orthorhombic AgF<sub>2</sub>, bands: r2scan by r²SCAN → frontier d-band width 1.69 eV, dominant hopping parameter t for the frontier d bands 0.190 eV, dimensionality of the strong-hopping network 2, spread of the on-site energies of the frontier d orbitals 0.00 eV
NaV<sub>2</sub>O<sub>2</sub>F<sub>5</sub> (I4/mmm), bands: r2scan by r²SCAN → frontier d-band width 1.15 eV, dominant hopping parameter t for the frontier d bands 0.137 eV, dimensionality of the strong-hopping network 2, spread of the on-site energies of the frontier d orbitals 0.00 eV